Computed values

* CoPt [I41/amd], temperature: 600: PET-OMat, anharmonic (SCPH), on a structure that the potential relaxed and DFT didn't vibrational entropy at 600 K by SCPH in a learned potential 106.0 J/(mol K), temperature from which it is stable by SCPH in a learned potential 0.0 K, anharmonicity σ, without zero-point motion, at 600 K by SCPH in a learned potential 0.31
* As2Pd8Sb [C2/m]: r2SCAN energy above hull 11 meV/atom, cohesive energy 4.13 eV/atom, states at Fermi level 0.33 per eV per atom, unenhanced Sommerfeld coefficient 8.6 mJ/(mol K²), density 10.68 g/cm³, formation energy with spin-orbit coupling -0.387 eV/atom
* AgGa2PdSr [I-4m2]: r2SCAN energy above hull 52 meV/atom, cohesive energy 3.41 eV/atom, states at Fermi level 0.42 per eV per atom, unenhanced Sommerfeld coefficient 5.00 mJ/(mol K²), density 7.00 g/cm³
* amorphous Ga20Ge18S50Se12: r2SCAN+rVV10 (remark: a learned potential made the glass) vibrational entropy at 300 K 3.84 k_B per atom, zero-point energy 38.9 meV/atom
* Cu3NiRu3 [Fmm2]: PBEsol+DMFT electronic heat capacity coefficient γ 24.332 mJ/(mol K²)
* Hf5P7Pd9 [Amm2]: r2SCAN energy above hull 7 meV/atom, cohesive energy 5.34 eV/atom, states at Fermi level 0.26 per eV per atom, unenhanced Sommerfeld coefficient 12.8 mJ/(mol K²), density 10.52 g/cm³, formation energy with spin-orbit coupling -0.933 eV/atom
* Pd4Sn12Y [Im-3]: r2SCAN energy above hull 77 meV/atom, cohesive energy 3.79 eV/atom, states at Fermi level 0.44 per eV per atom, unenhanced Sommerfeld coefficient 17.5 mJ/(mol K²), density 7.69 g/cm³, formation energy with spin-orbit coupling -0.278 eV/atom
* AlIr6Sc5 [Immm]: r2SCAN energy above hull 17 meV/atom, cohesive energy 6.64 eV/atom, states at Fermi level 0.10 per eV per atom, unenhanced Sommerfeld coefficient 3.0 mJ/(mol K²), density 12.14 g/cm³, formation energy with spin-orbit coupling -1.076 eV/atom
* Ag5Zn8 co-doped with Au (2 of 10 Ag sites) and Ga (3 of 16 Zn sites): r2SCAN volume change on forming from the elements -2.25 %, heat of formation -0.0349 eV/atom, energy above competing phases 0.044 eV/atom
* C15 TaV2: PBEsol+DMFT electronic heat capacity coefficient γ 17.526 mJ/(mol K²)
* Pd3CuTe [P21/m]: r2SCAN energy above hull 79 meV/atom, cohesive energy 3.87 eV/atom, states at Fermi level 0.44 per eV per atom, unenhanced Sommerfeld coefficient 5.20 mJ/(mol K²), density 10.67 g/cm³, formation energy with spin-orbit coupling -0.167 eV/atom
* Ba4NiO6 [R-3c]: r2SCAN+U isochoric heat capacity (50 K) 60 J/(mol K), isochoric heat capacity (100 K) 124 J/(mol K), isochoric heat capacity (200 K) 205 J/(mol K), isochoric heat capacity (298 K) 238 J/(mol K), isochoric heat capacity (600 K) 264 J/(mol K), isochoric heat capacity (1000 K) 271 J/(mol K)
* trigonal Cr5S6: r2SCAN energy above hull 0.0 meV/atom, cohesive energy 4.17 eV/atom, states at Fermi level 0.49 per eV per atom, unenhanced Sommerfeld coefficient 12.6 mJ/(mol K²), density 4.11 g/cm³ [expt.: density 4.26 g/cm³ (trigonal)]
* Hf5VN6 [C2/m]: r2SCAN energy above hull 35 meV/atom, cohesive energy 7.22 eV/atom, states at Fermi level 0.34 per eV per atom, unenhanced Sommerfeld coefficient 9.6 mJ/(mol K²), density 12.57 g/cm³, formation energy with spin-orbit coupling -1.784 eV/atom
* AgZn with 2 of 10 Zn atoms replaced by Sb: r2SCAN (remark: it fails the test of stability) volume change on forming from the elements -1.13 %, heat of formation 0.0370 eV/atom, energy above competing phases 0.0700 eV/atom
* Co3Pd, (0001) film, about 8 Å thick: PBEsol+DMFT electronic heat capacity coefficient γ 144.72 mJ/(mol K²)